Calculated properties

Crystal	Space group	Theory	Result
HfTiIr	Imma	GAM	cell volume V 207.5 Å³; number of formula units Z 4; volume per atom 17.29 Å³
ZrRhAl	Pnma	r2SCAN meta-GGA	unit-cell volume 206.2 Å³; number of formula units Z 4
C5H7Cl2N5	Pnma	SevenNet-0+D3(BJ) (machine-learned potential)	cell volume (76 atoms) 816.4 Å³; volume per atom 10.74 Å³
ordered Ta0.75Nb0.25As	C2	DFT-LDA	unit cell volume (16 atoms) 268.8 Å³